Computed values

Ga4SnO7 (Pmn21), Ga on Sn's site | hybrid DFT (HSE06) | transition level above valence band (+1/0) 2.24 eV | transition level below conduction band (+1/0) 1.66 eV | transition level above valence band (0/-1) 2.56 eV | transition level below conduction band (0/-1) 1.35 eV
GaMgAgF6 (P-31c, no. 163), silicon atom occupying a gallium lattice site | hybrid DFT (HSE06) | transition level above valence band (+1/0) 4.32 eV | transition level below conduction band (+1/0) 0.24 eV
X1-yttrium orthosilicate, yttrium vacancy defect, site 4e at 0.03 0.13 0.23 | r2SCAN with HSE06 band edges | transition level above valence band (-2/-3) 2.17 eV | transition level below conduction band (-2/-3) 4.35 eV
Y(CN2)F (P21/m), F on N's site | DD-RSH-CAM (remark: further charges may be stable) | transition level above valence band (+2/0) 1.65 eV | transition level below conduction band (+2/0) 4.09 eV
monoclinic zirconia, scandium atom occupying a zirconium lattice site | PBE0 (remark: the host may rearrange around Sc_Zr(+1)) | transition level above valence band (+1/0) 0.73 eV
24R-silicon carbide, phosphorus atom occupying a silicon lattice site, site 3a at 0 0 0.46 | r2SCAN with HSE06 band edges | transition level above valence band (+1/0) 2.54 eV | transition level below conduction band (+1/0) 0.06 eV; vs measured: SiC (4H, P63mc): defect level below the conduction band 120 meV (for P, donor, cubic site); SiC (6H, P63mc): defect level below the conduction band 0.135 eV (for P, donor, deeper of two levels)
Ca2SrO3 (P-3m1, no. 164), lithium atom occupying a strontium lattice site | r2SCAN with HSE06 band edges (remark: further charges may be stable) | transition level above valence band (0/-1) 0.93 eV | transition level below conduction band (0/-1) 4.07 eV
γ-magnesium orthogermanate, nitrogen atom occupying an oxygen lattice site | hybrid DFT (HSE06) | transition level above valence band (+1/0) 1.63 eV | transition level below conduction band (+1/0) 3.59 eV | transition level above valence band (0/-1) 3.06 eV | transition level below conduction band (0/-1) 2.16 eV
Al2Ba3F12 (Pnnm, no. 58), titanium atom occupying an aluminum lattice site | DD-RSH-CAM | transition level above valence band (+1/0) 5.92 eV | transition level below conduction band (+1/0) 7.07 eV | transition level above valence band (0/-1) 9.23 eV | transition level above valence band (-1/-3) 11.56 eV | transition level below conduction band (-1/-3) 1.43 eV
Cd3O2S (Cc, no. 9), gadolinium atom occupying a cadmium lattice site, site 4a at 0.06 0.23 0.51 | hybrid DFT (HSE06) (remark: further charges may be stable; 4f levels left out) | transition level above valence band (+1/0) 1.13 eV | transition level below conduction band (+1/0) 0.01 eV
MgTeO4 (P2/c, no. 13), oxygen vacancy defect, site 4g at 0.24 0.12 0.59 | r2SCAN with HSE06 band edges (remark: further charges may be stable) | transition level above valence band (+2/+1) 1.01 eV | transition level below conduction band (+2/+1) 2.60 eV | transition level above valence band (+1/0) 1.40 eV | transition level below conduction band (+1/0) 2.21 eV
ordered GeSe0.875S0.125 (P-1, no. 2), fluorine atom occupying a sulfur lattice site | DD-RSH-CAM | transition level above valence band (+1/-1) 1.03 eV | transition level below conduction band (+1/-1) 0.38 eV
InGaZnO4 (P2/m), Zn on Ga's site next to a vacancy of Ga, an ordered alloy | hybrid DFT (HSE06) (remark: the host may rearrange around Zn_Ga–v_Ga(+2); Zn_Ga–v_Ga(+2) has rearranged away from the named sites; Zn_Ga–v_Ga(+1) can rearrange into a lower defect; the host may rearrange around Zn_Ga–v_Ga(+1)) | transition level above valence band (+2/+1) 0.29 eV | transition level below conduction band (+2/+1) 2.69 eV
AlYSr2Te5 (Cmc2_1, no. 36), strontium vacancy defect, site 4a at 0 0.12 0 | hybrid DFT (HSE06) (remark: further charges may be stable) | transition level above valence band (+2/0) 0.21 eV | transition level below conduction band (+2/0) 1.55 eV | transition level above valence band (0/-2) 0.49 eV | transition level below conduction band (0/-2) 1.28 eV
a-WO (atomic ratio W:O = 25:75), niobium atom occupying a tungsten site, mean over sites | hybrid DFT (HSE06) (remark: this method failed its lab check; a learned potential made the glass; the carrier often lies away from the defect) | transition level above valence band (-1/-2) 3.48 eV | transition level below conduction band (-1/-2) 0.28 eV | transition level above valence band (-2/-3) 3.62 eV | transition level below conduction band (-2/-3) 0.14 eV | transition level above valence band (-1/-3) 3.55 eV | transition level below conduction band (-1/-3) 0.21 eV
β-SnS (Cmcm), P on S's site | hybrid DFT (HSE06) (remark: By its imaginary polar vibration the perfect crystal would distort at 0 K, and these numbers are for the undistorted form) | transition level above valence band (0/-1) 0.00 eV | transition level below conduction band (0/-1) 0.57 eV